DFT results

Br9 Mo2 Rb3 (R3m, #160); DFT (r2SCAN); ρ_calc: 4.25 g/cm³; E_compound − E_competing phases: 10 meV atom⁻¹; atomisation energy per atom: 3.17 eV per atom
Cd1 Mn4 Ni4 Pt1 (R-3m, #166); DFT (r2SCAN); ρ_calc: 9.41 g/cm³; E_compound − E_competing phases: 68 meV atom⁻¹; atomisation energy per atom: 4.11 eV per atom; electronic density of states at the Fermi level N(E_F): 0.45 per eV per atom
BaLuInO4 (Pnma); DFT (r2SCAN); ρ_calc: 8.01 g/cm³
BiCr2Te4 (P2/m); DFT (r2SCAN); ρ_calc: 6.51 g/cm³; E_compound − E_competing phases: 82 meV atom⁻¹; atomisation energy per atom: 2.93 eV per atom; electronic density of states at the Fermi level N(E_F): 0.24 per eV per atom
H1 Ni1 O2 (Cm, #8); r2SCAN+U; ρ_calc: 4.64 g/cm³; E_compound − E_competing phases: 44 meV atom⁻¹; vs experimental value: H1 Ni1 O2 (β): density 4.6 g/cm³
Ba3Ga2GeO8 (P21/m), no spin; r2SCAN+U; ρ_calc: 6.25 g/cm³
Eu1 Hg2 Na2 (P-3m1, #164); DFT (PBE); ρ_calc: 6.20 g/cm³; E_compound − E_competing phases: 84 meV atom⁻¹; atomisation energy per atom: 1.16 eV per atom; electronic density of states at the Fermi level N(E_F): 0.65 per eV per atom
Cl5 Fe2 (C2/m, #12); r2SCAN+rVV10; ρ_calc: 3.09 g/cm³; E_compound − E_competing phases: 21 meV atom⁻¹; atomisation energy per atom: 3.47 eV per atom; electronic density of states at the Fermi level N(E_F): 0.61 per eV per atom
Li2 O3 V1 (C2/c, #15); r2SCAN+U; ρ_calc: 3.12 g/cm³; E_compound − E_competing phases: 12 meV atom⁻¹
Bi2 Eu1 Mn1 (I4/mmm, #139); DFT (r2SCAN); ρ_calc: 8.93 g/cm³; E_compound − E_competing phases: 5 meV atom⁻¹; atomisation energy per atom: 3.07 eV per atom; electronic density of states at the Fermi level N(E_F): 0.19 per eV per atom
Be2 C2 Sc1 (P-3m1, #164); DFT (PBE); ρ_calc: 3.16 g/cm³; E_compound − E_competing phases: 62 meV atom⁻¹; atomisation energy per atom: 5.72 eV per atom; electronic density of states at the Fermi level N(E_F): 0.37 per eV per atom
Ag1 F5 Na2 Pb1 (Cmc2₁, #36); DFT (r2SCAN); ρ_calc: 5.69 g/cm³; atomisation energy per atom: 3.73 eV per atom
Br6 Cu2 Zr1 (P-3, #147); r2SCAN+rVV10; ρ_calc: 4.81 g/cm³; E_compound − E_competing phases: 37 meV atom⁻¹; atomisation energy per atom: 3.57 eV per atom
Au2 Bi1 Te4 Tl3 (C2/m, #12); r2SCAN+rVV10; ρ_calc: 9.33 g/cm³; atomisation energy per atom: 2.92 eV per atom
Ga2 La1 (P6/mmm, #191); r2SCAN+rVV10; ρ_calc: 6.52 g/cm³; E_compound − E_competing phases: -72 meV atom⁻¹; atomisation energy per atom: 4.26 eV per atom; electronic density of states at the Fermi level N(E_F): 0.45 per eV per atom
Cd1 I4 S8 Sb6 (P-1, #2); r2SCAN+rVV10; ρ_calc: 4.89 g/cm³; E_compound − E_competing phases: 0 meV atom⁻¹; atomisation energy per atom: 2.96 eV per atom; vs experimental value: Cd1 I4 S8 Sb6 (triclinic): density 4.86 g/cm³ (calculated from X-ray cell)
Li2 O3 Si1 (C2/c, #15); DFT (r2SCAN); ρ_calc: 3.43 g/cm³; E_compound − E_competing phases: 168 meV atom⁻¹; atomisation energy per atom: 5.29 eV per atom; vs experimental value: Li2 O3 Si1 (Cmc21): density 2.52 g/cm³ (298 K)
Au2 Lu1 Sn1 (Fm-3m, #225); DFT (r2SCAN); ρ_calc: 13.81 g/cm³; E_compound − E_competing phases: 78 meV atom⁻¹; atomisation energy per atom: 4.24 eV per atom; electronic density of states at the Fermi level N(E_F): 0.30 per eV per atom
As1 Li2 P1 Zn2 (P-4m2, #115), superlattice with a 1 + 1 repeat; DFT (PBEsol); ρ_calc: 4.315 g/cm³; average nearest-neighbor distance: 2.486 Å; unit cell dimension a: 4.083 Å; unit-cell edge length c: 5.783 Å; mean nearest-neighbour (NN) distance of phosphorus for a coordination number of 8: 2.481 Å; mean nearest-neighbour (NN) distance of arsenic for a coordination number of 8: 2.523 Å
Lu6 Os3 Y1 (P6₃mc, #186); DFT (r2SCAN); ρ_calc: 11.95 g/cm³; E_compound − E_competing phases: 69 meV atom⁻¹; atomisation energy per atom: 5.70 eV per atom; electronic density of states at the Fermi level N(E_F): 0.80 per eV per atom
Cd2MnWO6 (R3); r2SCAN+U; ρ_calc: 7.42 g/cm³; E_compound − E_competing phases: 32 meV atom⁻¹
RbF (Pm-3m); DFT (r2SCAN); ρ_calc: 4.51 g/cm³; E_compound − E_competing phases: 52 meV atom⁻¹; atomisation energy per atom: 3.63 eV per atom; vs experimental value: RbF (Fm-3m): cohesive energy 171.5 kcal/mol; RbF (NaCl structure, Fm-3m): density 3.8665 g/cm³
B1 F4 Li1 (Cmcm, #63); DFT (r2SCAN); ρ_calc: 2.53 g/cm³; E_compound − E_competing phases: 8 meV atom⁻¹; atomisation energy per atom: 5.05 eV per atom; vs experimental value: B1 F4 Li1 (P3121): density 1.967 g/cm³
α-Na₂MgPb; DFT (PBEsol); ρ_calc: 4.07 g/cm³; electronic density of states at the Fermi level N(E_F): 0.06 per eV per atom